First-principles data

Compound  Symmetry  Case  experiment  Method  Remark  Result
beta-gallium monoselenide  -  -  static permittivity = 6.18 (hexagonal, along c)  r2SCAN and r2SCAN+rVV10  -  ε(0) 9
type-II clathrate germanium  -  substitutional nitrogen, 8a site at x = 0.12, y = 0.12, z = 0.12, growth conditions giving the lowest defect formation energy  -  r2SCAN with HSE06 band edges  -  formation energy E_f of the defect with charge +1 for a Fermi level at the top of the valence band 1.81 eV; formation energy E_f of the defect with charge 0 for a Fermi level at the top of the valence band 3.19 eV
Cs2Cu2SSe  Amm2  -  -  DFT (PBEsol)  -  conduction-band effective mass 0.35 m_e
RbInTe2  I4/mcm  -  -  HSE06 + spin-orbit coupling  -  a-axis electrical conductivity per relaxation time σ/τ of the undoped material at 900 K 0.00025 ×10¹⁸ per Ω m s; ratio of c-axis electrical conductivity to relaxation time at 900 K without doping 0.00037 ×10¹⁸ per Ω m s
α-molybdenum diboride  -  (11-20) in-plane biaxial strain of -1.5%  unstrained MoB2 (hexagonal, P6/mmm): band gap = 0 eV (metallic, no gap)  HSE06 hybrid DFT  -  computed band gap 0.0 eV
Ag6CdGa  P4/mmm  -  -  r2SCAN meta-GGA  -  ΔE_f 0.0 eV/atom
LaMn3Ga4O12  Im-3  -  -  r2SCAN+U  -  ΔE_f -2.3 eV/atom
MoSi2-type Zr2Cu(101) surface  -  outermost layer Cu, subsurface Zr and, on the other side, outermost layer Zr, subsurface Zr  -  r2SCAN meta-GGA  -  γ_avg 2.02 J/m2; mean tensile surface stress τ (in-plane average) 1.8 N/m
CuAu3(111) on a Bi2Se3(0001) substrate  -  -  -  r2SCAN+rVV10  this method failed a lab check: work of separation  ideal work of separation (W_sep) 0.63 J/m2
Ho2Pd6Be  Fm-3m  -  -  r2SCAN meta-GGA  -  V/N 16 A^3/atom
AsSeI  P2_1/c, No. 14  temperature: 600 K  -  r2SCAN+rVV10  -  phonon frequency below which 50% of the heat is carried for a grain size of 100 nm 32 cm-1; phonon frequency below which 90% of the heat is carried for a grain size of 100 nm 73 cm-1
Ba3LaAlSiO8  Pc  -  -  r2SCAN meta-GGA  -  density 5.58 g/cc; signed distance to the hull of all other phases (positive above) 25 meV per atom; cohesive energy 6.24 eV/atom
MnPS3  C2/m  (001) surface, ending in 3 S over P, from the bulk band edges  -  r2SCAN+rVV10  -  surface ionization potential 6.1 eV
triclinic HfZrO4(101) [baddeleyite (-101)]/K2PdCl4(201) junction  -  -  -  r2SCAN+rVV10 with HSE06 band edges  -  valence band lineup (HfZrO4 measured from K2PdCl4) 0.350 eV; conduction band lineup (HfZrO4 measured from K2PdCl4) 2.67 eV
BiV3O9  C2221  electrons  -  HSE06 + spin-orbit coupling  The electrons are so heavy that they may hop rather than move in bands, which the calculation assumes  maximum PF/τ at 300 K 4.9 ×10¹⁰ W/(m K² s); maximum PF/τ at 600 K 5.5 ×10¹⁰ W/(m K² s); maximum PF/τ at 900 K 5.6 ×10¹⁰ W/(m K² s)
potassium pentafluorobismuthate(III) (K2BiF5)  Pnma, No. 62  -  -  r2SCAN meta-GGA  without LO-TO splitting  highest phonon wavenumber at q = 0 (without LO–TO splitting) 441 cm-1
single-layer WS2 in contact with Rh(111)  -  -  -  r2SCAN+rVV10  -  W_ad (unrelaxed) 1.30 J/m2; height of the monolayer above the substrate surface 2.28 Å; WF of the contact 5.28 eV; vacuum level with the sheet relative to that without it -0.526 eV
PdAu2F8  P2_1/c, No. 14  temperature: 300 K  -  r2SCAN meta-GGA  -  median group velocity of heat-carrying phonons along the direction of highest thermal conductivity 1.2 km/s; median relaxation time τ of the heat carriers in the direction of maximum thermal conductivity 9.9 ps
zinc blende gallium monoarsenide  -  interstitial hydrogen  -  r2SCAN with HSE06 band edges  -  (-1/+1) defect level above the top of the valence band 0.83 eV; (-1/+1) defect level below the bottom of the conduction band 0.53 eV
MgGaF6  Fm-3m, No. 225  -  -  r2SCAN meta-GGA  -  modulus of rigidity (G) 28.7 GPa; Young's modulus 77.0 GPa; transverse contraction ratio 0.34; density 3.05 g/cc; bulk modulus under hydrostatic loading 81.0 GPa; universal anisotropy factor A_U 4.9
olivine ferric orthophosphate  Pnma, No. 62  -  -  r2SCAN+U  -  percent a-axis strain at 1% volumetric strain 0.26; percentage b-axis strain at 1% volumetric strain 0.39; % change in c per 1% change in cell volume 0.35
RbSbSiS4  P2_1/m, No. 11  -  -  r2SCAN+rVV10  -  computed min. direct gap (incl. SOC) 2.19 eV
Hf2CSi  P63/mmc  neutral Hf vacancy, 32-atom cell, from the pure elements  -  HSE06 hybrid DFT  doubtful: it includes the strain energy of another functional's geometry  formation energy 5.1 eV
C12H26Cl2N6O12Pd  P-1, No. 2  -  -  HSE06 hybrid DFT  -  computed direct band gap 4.01 eV; computed E_g (with SOC) 3.96 eV
Mg9Si5  R-3c, No. 167  -  -  r2SCAN meta-GGA  -  m_e* (∥ ab) 0.34 m_e; electron effective mass along the c axis 0.28 m_e
Pm-3m FeCo(110) on Fm-3m MgO(100)  -  -  -  r2SCAN+rVV10  this method failed a lab check: work of separation  ideal work of separation (W_sep) 0.964 J/m2
Sc4BiS2  Cmcm  (001) surface, ending in Sc over S, Sc and S and, on the other side, ending in ScBi over Sc  -  r2SCAN meta-GGA  -  γ_avg 1.18 J/m2; mean tensile surface stress τ (in-plane average) 1.0 N/m
La3BiTe2  Cmmm, No. 65  -  -  r2SCAN, from the optical spectrum  -  plasma frequency of the conduction electrons 3.82 eV
MgAl2SiN4  I-42m, No. 121  -  -  AFQMC on the volume (with the RPA's size correction)  -  AFQMC atomic volume 10.58 A^3/atom; AFQMC volume correction 0.9 %; B_0 (AFQMC) 195 GPa
Cd2PtAg  Pmmm  -  -  optB88-vdW  -  ΔE_f -0.2 eV/atom
Na2PdH6  Fm-3m, No. 225  -  -  RPA@r2SCAN  -  ΔE_f -0.2 eV/atom
C12H8Eu2N4O14  C2/c, No. 15  -  -  r2SCAN+rVV10  -  incompressibility 28 GPa